DFT results

* B4P3N (P-43m): LDA cell volume V (Z = 1) 78.61 Å³
* PrMn4Al8 (I4/mmm): r2SCAN cell volume V 415.2 Å³, number of atoms in the cell 26, volume per atom 15.97 Å³
* InBN2 (I-42d, tetragonal): MS1 cell volume V 154.5 Å³, number of atoms in the cell 16
* MgZn2Se3 (Imm2, orthorhombic): PBEsol cell volume V 283.0 Å³, number of formula units Z 2, volume per atom 23.58 Å³